LiTc3Pt2 (space group P-6m2) by anisotropic Eliashberg theory in PBEsol => superconducting temperature by anisotropic Eliashberg theory 8.2 K
Ru2AlSi (space group Fm-3m) by anisotropic Eliashberg theory in PBEsol => superconducting temperature by anisotropic Eliashberg theory 0.7 K
rhombohedral Ti3Nb3HgIn (space group R3, rhombohedral) by anisotropic Eliashberg theory in PBEsol => superconducting temperature by anisotropic Eliashberg theory 14.8 K
La3Y2C (space group P63/mmc) by anisotropic Eliashberg theory in PBEsol => superconducting temperature by anisotropic Eliashberg theory 4.0 K
tetragonal YSbTe (space group P4/nmm, tetragonal) by anisotropic Eliashberg theory in PBEsol => superconducting temperature by anisotropic Eliashberg theory 0.3 K
CaPdH2 (space group P4/mmm) by anisotropic Eliashberg theory in PBEsol => superconducting temperature by anisotropic Eliashberg theory 0.5 K
CsCl-type LuPd (space group Pm-3m, cubic) by anisotropic Eliashberg theory in PBEsol => superconducting temperature by anisotropic Eliashberg theory 0.0 K
orthorhombic Ca2ZnSi3 (space group Imm2, orthorhombic) by anisotropic Eliashberg theory in PBEsol => superconducting temperature by anisotropic Eliashberg theory 0.5 K
cubic La6PbBi (space group Fm-3m, cubic) by anisotropic Eliashberg theory in PBEsol => superconducting temperature by anisotropic Eliashberg theory 5.4 K
CsCl-type LiPb by anisotropic Eliashberg theory in PBEsol => superconducting temperature by anisotropic Eliashberg theory 2.6 K
orthorhombic AcTc2Ru2Ge2 (space group Cmmm, orthorhombic) by anisotropic Eliashberg theory in PBEsol => superconducting temperature by anisotropic Eliashberg theory 0.0 K
BaPd2P2 (space group P4/mmm) by anisotropic Eliashberg theory in PBEsol => superconducting temperature by anisotropic Eliashberg theory 0.2 K
tetragonal AuTl2 (space group I4/mcm, tetragonal) by anisotropic Eliashberg theory in PBEsol => superconducting temperature by anisotropic Eliashberg theory 2.1 K [lab value: superconducting temperature 4.2 K (CuAl2 type (C16), metastable, splat cooled)]
cubic Ba2AuTl (space group Fm-3m, cubic) by anisotropic Eliashberg theory in PBEsol => superconducting temperature by anisotropic Eliashberg theory 0.9 K
Li4Sr3Ge2Sb2 (space group Immm) by anisotropic Eliashberg theory in PBEsol => superconducting temperature by anisotropic Eliashberg theory 0.0 K
cubic Li2CuSi (space group F-43m, cubic) by anisotropic Eliashberg theory in PBEsol => superconducting temperature by anisotropic Eliashberg theory 0.0 K
half-Heusler MgCuSb (space group F-43m) by anisotropic Eliashberg theory in PBEsol => superconducting temperature by anisotropic Eliashberg theory 0.0 K
cubic CaHgPb6 (space group Fm-3m, cubic) by anisotropic Eliashberg theory in PBEsol => superconducting temperature by anisotropic Eliashberg theory 1.9 K
tetragonal W2Si (space group I4/mcm, tetragonal) by anisotropic Eliashberg theory in PBEsol => superconducting temperature by anisotropic Eliashberg theory 2.2 K
tetragonal ScOs2Si2 (space group I4/mmm, tetragonal) by anisotropic Eliashberg theory in PBEsol => superconducting temperature by anisotropic Eliashberg theory 0.6 K
ScBC (space group P-6m2) by anisotropic Eliashberg theory in PBEsol => superconducting temperature by anisotropic Eliashberg theory 0.0 K
tetragonal InPb (space group I41/amd, tetragonal) by anisotropic Eliashberg theory in PBEsol => superconducting temperature by anisotropic Eliashberg theory 4.3 K [lab value: InPb (phase not stated): superconducting temperature 6.65 K]
orthorhombic Ba2PtAu (space group Amm2, orthorhombic) by anisotropic Eliashberg theory in PBEsol => superconducting temperature by anisotropic Eliashberg theory 0.0 K
tetragonal Mg2HfTl (space group P4/mmm, tetragonal) by anisotropic Eliashberg theory in PBEsol => superconducting temperature by anisotropic Eliashberg theory 0.0 K